We ran HSE06 hybrid DFT on SrZnHgAl2 (Cmcm) and found that its unit cell volume is 444.1 Å³, its number of formula units Z is 4 and its volume per atom is 22.20 Å³. We ran Stillinger-Weber (force field) on Zn3HgS4 (P-43m) and found that its unit cell volume is 169.3 Å³ and its number of formula units Z is 1. When S3 Tl2 Zr1 (#11) is calculated with rev-vdW-DF2, the unit cell volume is 305.5 Å³, the number of atoms in the cell is 12 and the volume per atom is 25.46 Å³. We ran MACE-MPA-0 (machine-learned potential) on R-niobium pentoxide (#12) and found that its volume of the unit cell (Z = 2) is 206.1 Å³ and its volume per atom is 14.72 Å³. When Mg2MnSnO6 (R3) is calculated with r2SCAN meta-GGA, the unit cell volume (hexagonal axes, 30 atoms) is 312.9 Å³. When Sb2 Se1 Te2 (#160) is calculated with PBEsol+D3(BJ), the conventional cell volume (hexagonal axes, Z = 3) is 421.0 Å³. When Se2 Te1 Zn3 (#157) is calculated with MACE-MPA-0 (machine-learned potential), the unit cell volume (12 atoms) is 307.9 Å³. We ran r2SCAN meta-GGA on Hg1 Ni3 O6 (#12) and found that its unit cell volume (20 atoms) is 244.4 Å³ and its volume per atom is 12.22 Å³. When Al7 Mg1 Y2 (#115) is calculated with r2SCAN+D3(BJ)-ATM, the volume of the conventional unit cell (Z = 1) is 201.1 Å³ and the volume per atom is 20.11 Å³. When Hf1 O4 W1 (#65) is calculated with r2SCAN meta-GGA, the volume of the conventional unit cell (12 atoms) is 143.0 Å³ and the volume per atom is 11.92 Å³. When Mg2 O5 Zn3 (#12) is calculated with PET-OMAD-S (machine-learned potential), the cell volume V is 191.5 Å³ and the number of atoms in the cell is 20. When Ti2WRh (P4/mmm) is calculated with OFR2, the unit cell volume is 60.35 Å³ and the number of formula units Z is 1. We ran HSE06 hybrid DFT on Al3 Cu2 Tb1 (#191) and found that its unit cell volume (6 atoms) is 100.3 Å³. We ran DFT (PBEsol) on Cd2SeTe (P-4m2) and found that its unit cell volume is 124.6 Å³ and its number of atoms in the cell is 4. We ran HSE06 hybrid DFT on yttrium oxide (Y₂O₃) (#167) and found that its volume of the conventional unit cell (hexagonal axes) is 434.3 Å³ and its number of atoms in the cell is 30. We ran DFT (PBE) on NbTiO4 (Cmmm) and found that its unit cell volume (Z = 2) is 136.1 Å³. When KTlSe3 (Cmc21) is calculated with r2SCAN meta-GGA, the unit-cell volume is 606.9 Å³ and the number of atoms in the cell is 20. We ran PBEsol+D3 on CuPt-ordered Ga₂PAs and found that its unit-cell volume (hexagonal axes, 12 atoms) is 257.2 Å³. We ran SevenNet-l3i5 (machine-learned potential) on pyrite-type zinc peroxide and found that its volume of the conventional unit cell is 121.7 Å³ and its number of formula units Z is 4. When As1 In4 N1 Sb2 (#6) is calculated with SevenNet-l3i5 (machine-learned potential), the volume of the unit cell (Z = 1) is 229.0 Å³. We ran DFT (PBE) on In1 Ru1 Y2 (#123) and found that its conventional cell volume (Z = 1) is 93.96 Å³. When Ca2 Ge4 Ni1 Rh3 (#115) is calculated with r2SCAN meta-GGA, the unit cell volume is 175.3 Å³ and the number of formula units Z is 1. We ran GFN1-xTB (tight binding) on 3R-tungsten disulfide (#160) and found that its unit cell volume (hexagonal axes) is 152.5 Å³, its number of formula units Z is 3 and its volume per atom is 16.95 Å³. We ran r2SCAN+rVV10 on Cu2 Li1 Te4 Zn1 (#121) and found that its cell volume (16 atoms) is 421.9 Å³ and its volume per atom is 26.37 Å³. We ran DFT (PBEsol) on In1 Li5 O4 (#12) and found that its unit-cell volume (Z = 2) is 212.5 Å³ and its volume per atom is 10.62 Å³. When antimony telluride (Sb₂Te₃) (#11) is calculated with r2SCAN+D4, the cell volume is 351.3 Å³ and the number of formula units Z is 2. We ran DFT (PBEsol) on Ag1 Au3 Mg4 (#229) and found that its cell volume V is 276.9 Å³ and its number of formula units Z is 2. When CuAl (P4/mmm) is calculated with r2SCAN meta-GGA, the volume of the conventional unit cell (Z = 1) is 26.05 Å³. We ran r2SCAN meta-GGA on BaYMn4P4 (P4/mmm) and found that its cell volume is 184.0 Å³ and its number of atoms in the cell is 10. We ran r2SCAN meta-GGA on Al2 Hf1 (#227) and found that its volume of the conventional unit cell is 410.6 Å³ and its number of atoms in the cell is 24. We ran r2SCAN meta-GGA on Y2Pt3PdZn2 (P3m1) and found that its volume of the conventional unit cell is 148.3 Å³, its number of formula units Z is 1 and its volume per atom is 18.54 Å³. We ran r2SCAN+D3(BJ) on potassium uranate (K₂UO₄) (#139) and found that its unit-cell volume (Z = 2) is 245.4 Å³.